- Rh2NbIn (No. 225): r2SCAN E_above_hull 80 meV per atom, atomization energy per atom 5.37 eV per atom, Fermi-level density of states 0.92 per eV per atom, bare Sommerfeld coefficient 8.64 mJ/(mol K²), crystal density 10.56 g/cm³
- TaMo3Ga2C2 (No. 156): r2SCAN, quasi-harmonic to first order, at constant pressure, with the electrons' part, if any C_P (r²SCAN, T = 300 K) 172.8 J/(mol K)